Computed values

compound; space group; theory; remark; result
rhombohedral Nb2VC2; R-3m, No. 166; DFT (r2SCAN); -; "volume of the unit cell (hexagonal axes) 180.3 Å³; number of atoms in the cell 15"
Cs2In2ClF5; I4mm; r2SCAN+rVV10; -; "conventional cell volume 449.2 Å³; number of atoms in the cell 20"
rhombohedral AgBr3; R-3m, No. 166; DFT (PBEsol); -; "unit cell volume (hexagonal axes, 12 atoms) 360.9 Å³; volume per atom 30.07 Å³"
α′-NaV2O5; -; r2SCAN+U; -; "unit cell volume 194.6 Å³; number of formula units Z 2"
cubic La3CSb; Pm-3m, No. 221; DFT (PBEsol); -; "unit cell volume 133.7 Å³; number of formula units Z 1"
orthorhombic Ca3Au; Pnma, No. 62; SevenNet-l3i5 (machine-learned potential); -; "unit cell volume 525.8 Å³; number of atoms in the cell 16"
MgPbZnSe3; P3m1; BLYP; -; cell volume (Z = 1) 189.0 Å³
trigonal Ti4V2CN; P-3m1, No. 164; DFT (r2SCAN); -; "unit cell volume 104.3 Å³; number of atoms in the cell 8"
orthorhombic Ho3Cu4Ge4; Immm, No. 71; DFT (r2SCAN); -; "volume of the conventional unit cell 378.2 Å³; number of atoms in the cell 22; volume per atom 17.19 Å³"
trigonal Ca3In3Si2TaO14; P321, No. 150; DFT (r2SCAN); -; "unit cell volume 313.3 Å³; number of atoms in the cell 23; volume per atom 13.62 Å³"
monoclinic BaSrAg2Sb2Se6; Pm, No. 6; hybrid DFT (HSE06); -; volume of the unit cell (12 atoms) 332.5 Å³
monoclinic SnNb2O6; C2/c, No. 15; DFT (r2SCAN); -; unit cell volume (Z = 4) 468.7 Å³
trigonal Zr3S2Se2Te2; P3m1, No. 156; rev-vdW-DF2; -; "cell volume (9 atoms) 236.4 Å³; volume per atom 26.26 Å³"
monoclinic MnNiV2O7; C2, No. 5; DFT (PBEsol); not the ground state; unit cell volume (22 atoms) 256.5 Å³
tetragonal InAsO4; I-4, No. 82; hybrid DFT (HSE06); -; "conventional cell volume (Z = 2) 238.0 Å³; volume per atom 19.83 Å³"
hexagonal Li4ZnP2; P63mc, No. 186; r2SCAN+rVV10; -; cell volume V (14 atoms) 208.6 Å³